DFT results

r²SCAN+U with independent particles and r²SCAN+U's gap gives orthorhombic Fe4O5 [Cmcm, orthorhombic] an ion-clamped dielectric constant within the independent-particle approximation (IPA) of 6.88, an α at λ = 589 nm of 1.85 per μm and a theoretical maximum solar cell efficiency for a film 30 nm thick of 12.9 %.